Simulation summary

compound & symmetry & theory & result \\
\hline
hafnium zirconium silicide Hf2ZrSi2 & P4/mbm, #127 & r2SCAN meta-GGA & degree of cancellation of the positive thermal expansivity contribution by negative-γ phonon modes at T = 300 K (r2SCAN meta-GGA) 0.00 %; direction-averaged CLTE at 300 K (full QHA with r2SCAN) 7.4 ×10⁻⁶ K⁻¹; r2SCAN thermal pressure coefficient between 300 and 1000 K 3.30 MPa/K \\
Sc-Cu compound Sc2Cu17 & R-3m, #166 & r2SCAN meta-GGA & degree of cancellation of the positive thermal expansivity contribution by negative-γ phonon modes at T = 300 K (r2SCAN meta-GGA) 0.00 %; direction-averaged CLTE at 300 K (full QHA with r2SCAN) 15.9 ×10⁻⁶ K⁻¹ \\
Fe-Co compound FeCo7 & Fm-3m, #225 & r2SCAN meta-GGA & degree of cancellation of the positive thermal expansivity contribution by negative-γ phonon modes at T = 300 K (r2SCAN meta-GGA) 0.00 %; direction-averaged CLTE at 300 K (full QHA with r2SCAN) 9.9 ×10⁻⁶ K⁻¹ \\
barium manganese rhenium oxide Ba2MnReO6 & Fm-3m, #225 & r2SCAN meta-GGA & degree of cancellation of the positive thermal expansivity contribution by negative-γ phonon modes at T = 300 K (r2SCAN meta-GGA) 2 %; direction-averaged CLTE at 300 K (full QHA with r2SCAN) 11.8 ×10⁻⁶ K⁻¹ \\